| formula | space group | theory | total spin moment [μB/formula unit] |
|---|---|---|---|
| Zr5CuZn3 | I4mm | r2SCAN meta-GGA | 0.00 |